r²SCAN predicts that La$_2$Ga$_3$Si (space group P6/mmm) has a net magnetic moment μ of 0.00 μ_B/atom.